Simulation summary

Y4ScSe4 (I4/m) / DFT (PBEsol) / cell volume V 430.3 Å³ / number of atoms in the cell 18 / volume per atom 23.90 Å³
KScSe2 (#166) / DFT (r2SCAN) / cell volume V (hexagonal axes) 313.3 Å³ / number of atoms in the cell 12
RhAlCu2 (#25) / DFT (r2SCAN) / cell volume V 102.7 Å³ / number of formula units Z 2
Pa2Ir6B (#225) / r2SCAN+rVV10 / cell volume V (36 atoms) 563.4 Å³ / volume per atom 15.65 Å³
Ag2HgGeTeSSe2 (#1) / DFT (r2SCAN) / cell volume V (Z = 1) 215.1 Å³
Ga2AlBP4 (#6) / RPBE+D3 / cell volume V 147.3 Å³ / number of formula units Z 1 / volume per atom 18.41 Å³
Pd8Ge2Sb (#12) / DFT (r2SCAN) / cell volume V (Z = 2) 346.3 Å³
FeNbO4 (iron(III) niobate) (#63) / DFT (PBEsol) / cell volume V (Z = 4) 306.9 Å³